Calculated properties

formula  symmetry  functional  result
1T-PdTe$_{2}$  -  r²SCAN  unit-cell volume 75.18 Å³; number of formula units Z 1
tetragonal CuAgGaAlO$_{4}$  I$\bar{4}$, #82  r²SCAN  volume of the unit cell 194.8 Å³; number of atoms in the cell 16